Calculated properties

According to r²SCAN, C4 La1 Y1 (space group Cmmm, No. 65) has a volume of the conventional unit cell of 187.2 Å³, a number of atoms in the cell of 12 and a volume per atom of 15.60 Å³.

According to rSCAN, Sc1 Sr2 (space group I4/mmm, No. 139) has a volume of the conventional unit cell (6 atoms) of 253.7 Å³.

At the MACE-MPA-0+D3(BJ) (machine-learned potential) level, Hf1 Pt1 S4 (space group P2/m, No. 10) shows a volume of the conventional unit cell (6 atoms) of 119.6 Å³.

According to PBE, Ni1 Ru1 Si4 (space group R-3m, No. 166) has a volume of the conventional unit cell (hexagonal axes) of 258.2 Å³ and a number of atoms in the cell of 18.

At the GFN1-xTB (tight binding) level, SnSi7 (space group R3m) shows a volume of the conventional unit cell (hexagonal axes) of 552.9 Å³, a number of formula units Z of 3 and a volume per atom of 23.04 Å³.

At the PBEsol level, In1 N2 Sc1 (space group Cm, No. 8) shows a volume of the conventional unit cell of 381.5 Å³, a number of formula units Z of 8 and a volume per atom of 11.92 Å³.

At the PBEsol level, Cs1 O4 Rb2 Re1 (space group P-42c, No. 112) shows a volume of the conventional unit cell of 345.5 Å³ and a number of atoms in the cell of 16.

At the r2SCAN+rVV10 level, Sb2 Sn2 Te5 (space group R-3m, No. 166) shows a volume of the conventional unit cell (hexagonal axes) of 883.4 Å³ and a number of formula units Z of 3.

According to OFR2, Lu1 Na1 Te2 (space group R-3m, No. 166) has a volume of the conventional unit cell (hexagonal axes) of 353.0 Å³ and a number of formula units Z of 3.

According to LDA, Sn1 Te2 Tl2 (space group Cm, No. 8) has a volume of the conventional unit cell of 910.8 Å³, a number of atoms in the cell of 30 and a volume per atom of 30.36 Å³.

According to r²SCAN, Al1 As4 Bi2 Ga5 (space group P3m1, No. 156) has a volume of the conventional unit cell of 308.2 Å³ and a number of atoms in the cell of 12.

According to BEEF-vdW, Ni2 Sn1 Zr1 (space group Fm-3m, No. 225) has a volume of the conventional unit cell (Z = 4) of 254.7 Å³.

According to r2SCAN+rVV10, Sb3 Th1 (space group P4/nmm, No. 129) has a volume of the conventional unit cell (Z = 2) of 233.0 Å³ and a volume per atom of 29.13 Å³.

According to r²SCAN, Au5 Ti1 (space group Cmmm, No. 65) has a volume of the conventional unit cell (12 atoms) of 207.7 Å³.

According to PET-OMat-S (machine-learned potential), Ga2 Hf1 Pt4 Y1 (space group P-6m2, No. 187) has a volume of the conventional unit cell of 145.6 Å³, a number of formula units Z of 1 and a volume per atom of 18.20 Å³.

At the r²SCAN level, Cu1 Ir1 Th1 (space group Pnma, No. 62) shows a volume of the conventional unit cell of 234.2 Å³, a number of atoms in the cell of 12 and a volume per atom of 19.52 Å³.